{"compound": "InAl2P3", "space_group": "I-4m2", "method": "LDA", "cell volume V (12 atoms) [Å³]": 259.1}